When BeS (R3m) is calculated with DFT (r2SCAN), the electron polaron effective mass is 0.74 m₀.